r2SCAN gives Ga2Cu2MgY (P-3m1) a width of hyperbolic range of 0.00 eV and a mean interband ε2 from 800 to 2500 nm of 32.
r²SCAN+rVV10 predicts that Ag2BaSiSe2S2 (C2) has an electron mass (at 2° from c) of 0.19 m_e, an electron mass (at 2° from the normal to the bc plane) of 0.26 m_e and an electron mass (along b) of 0.41 m_e.
r2SCAN gives Sc8As3Se4 (C2/m) an electrons per atom (filled shells, Se 4p) of 4.7 and a band centre from the Fermi level (filled shells, Se 4p) of -5.10 eV.
PBEsol predicts that Pd2ZrO6 (P-31m) (remark: doubtful) has a mean electron effective mass of 0.80 electron masses.
r2SCAN gives ZnPtMn (Imm2) a resistivity times mean free path along worst axis of 48.4 ×10⁻¹⁶ Ω m².
r2SCAN gives Zn2Zr2Y (Cmcm) a nearest neighbours (Zr–Zn) of 2.83 Å and a nearest neighbours (Y–Zn) of 2.98 Å.
r²SCAN+rVV10 gives C18H14F2N2Si (P-1) a distance to the next valence band of 0.01 eV.
PBEsol predicts that TaNi2Te3 (P21/m) has a volume of 22.2 Å³ per atom.